First-principles data

Q: What does DFT-r2SCAN give for Cu 2p core electrons in η2-CuAl (reference: copper, in space group 225)?
A: The binding energy from the Fermi level is 934.04 eV, the binding energy shift is 1.34 eV, the initial state part of the shift is 1.40 eV and the screening part of the shift is -0.07 eV.

Q: What does DFT-r2SCAN give for the Rh 3d core level of CrRh3 in Pm-3m (reference: rhodium, in space group 225)?
A: The binding energy from the Fermi level is 307.01 eV, the binding energy shift is -0.19 eV, the initial state part of the shift is -0.20 eV and the screening part of the shift is 0.01 eV.

Q: What does DFT-r2SCAN give for Sr 3d core electrons in antiperovskite Sr3SnO (reference: strontium, in space group 225)?
A: The binding energy from the Fermi level is 133.82 eV, the binding energy shift is -0.38 eV, the initial state part of the shift is -0.82 eV and the screening part of the shift is 0.44 eV.

Task: estimate the DFT-r2SCAN result for O 1s core electrons in orthorhombic CaVO3 (reference: IrO2, in space group 136).
Answer: binding energy from the Fermi level 528.93 eV, binding energy shift -1.07 eV, initial state part of the shift -1.52 eV and screening part of the shift 0.45 eV